Simulation summary

[r2SCAN meta-GGA] cubic potassium magnesium trichloride (KMgCl3) (Pm-3m): shear modulus (Hill average) = 21.33 GPa, Young's modulus (Hill average) = 53.41 GPa, elastic constant C11 = 66.71 GPa, elastic constant C12 = 20.45 GPa, elastic constant C44 = 20.21 GPa
[r2SCAN+rVV10] HfAlOxNy glass (Hf:Al = 71:29, O:N = 51:49) (remark: a learned potential made the glass; this method failed its lab check; its conductivities tend to be low): Allen-Feldman thermal conductivity (600 K) = 0.948 W/(m K)
[r2SCAN+rVV10] trigonal Bi2Sr2Te5 (P-3m1), T = 600 K: cubic forces at classical thermal displacements percent of harmonic = 30, four phonon percent of heat carrying phonons scattering = 14, tunnelling percent of conductivity = 20
[r2SCAN+U shifted to the HSE06 gap] monoclinic strontium molybdenum trioxide (SrMoO3) (C2/m): refractive index at 589 nm (along a) = 0.65, refractive index at 589 nm (along b) = 2.60, refractive index at 589 nm (perpendicular to the ab plane) = 2.63
[r2SCAN+rVV10] Ga3AlSb4 (P-43m): mean linear thermal expansion (100 K) = 2.9 ppm/K, mean linear thermal expansion (200 K) = 5.3 ppm/K, mean linear thermal expansion (300 K) = 6.0 ppm/K, mean linear thermal expansion (400 K) = 6.3 ppm/K, mean linear thermal expansion (500 K) = 6.4 ppm/K, mean linear thermal expansion (700 K) = 6.5 ppm/K
[GGA-PBEsol] orthorhombic Ta2Zn3O8 (Cmce): formation energy = -2.12 eV per atom
[r2SCAN+rVV10] rhombohedral Eu2PBr (R-3m): site moments (Eu) = 6.80 μB, site moments (P) = -0.12 μB
[r2SCAN meta-GGA] cubic GaCuPtTi (F-43m): plasma frequency = 1.86 eV, rms Fermi velocity = 2.46 ×10⁵ m/s, resistivity times mean free path = 36.1 ×10⁻¹⁶ Ω m²
[r2SCAN+rVV10] rhombohedral ZrSc3K3Se8 (R-3m): volume = 27.0 Å³ per atom
[r2SCAN+rVV10] PtIrTe6 (R-3): colour CIELAB (L*) = 83, colour CIELAB (a*) = -2, colour CIELAB (b*) = 2, colour CIELAB (C*) = 3
[r2SCAN+rVV10 with HSE06 band edges] orthorhombic tungstyl chloride (WO2Cl2) (Pmc2_1), F-on-O substitution, Wyckoff site 2a, x = 0, y = 0.49, z = 0.48 (remark: further charges may be stable; Its formation energy is below zero at every Fermi level, so either the crystal takes up this defect in bulk, or a competing phase that would limit it isn't listed): zero phonon line (hole capture at charge 0) = 2.25 eV, relaxation energy (hole capture at charge 0) = 0.44 eV, mean phonon energy (hole capture at charge 0) = 79 meV, lower bound on the Huang Rhys factor (hole capture at charge 0) = 5.5, classical barrier to nonradiative capture (hole capture at charge 0) = 1.89 eV, emission peak if radiative (hole capture at charge 0) = 1.81 eV
[r2SCAN meta-GGA] orthorhombic Tb2SiO4Se (Pbcm): vibrational free energy (50 K) = 68 meV/atom, vibrational free energy (100 K) = 66 meV/atom, vibrational free energy (200 K) = 54 meV/atom, vibrational free energy (298 K) = 35 meV/atom, vibrational free energy (600 K) = -59 meV/atom, vibrational free energy (1000 K) = -239 meV/atom
[r2SCAN meta-GGA] trigonal Ga2Cu3Pd4 (P-3m1): unscreened plasma energy of free electrons = 5.99 eV, least unscreened plasma energy over polarisations = 3.99 eV, lowest plasmon = 12.90 eV, plasmonic quality −ε1/ε2 at 633 nm = 0.83, sunlight absorbed by an opaque piece = 31 %, daylight through a 10 nm film = 36 %
[r2SCAN+rVV10] C12H12N2Se2 (P-1), at 3 GPa: calculated band gap = 2.10 eV
[r2SCAN+SOC] thortveitite-type Mg2As2O7 (C2/m), holes: Seebeck coefficient at 600 K (doping 1e+18 per cm³) = 777 μV/K, Seebeck coefficient at 600 K (doping 1e+19 per cm³) = 578 μV/K, Seebeck coefficient at 600 K (doping 1e+20 per cm³) = 382 μV/K, Seebeck coefficient at 600 K (doping 1e+21 per cm³) = 195 μV/K
[r2SCAN meta-GGA] Sc2HfP3 (C2/m), (10-1) surface, ending in Sc2HfP3 over Sc2HfP3: outer atoms move out from slab middle (P) = 0.10 Å, outer atoms move out from slab middle (Hf) = -0.20 Å, outer atoms move out from slab middle (Sc) = -0.11 Å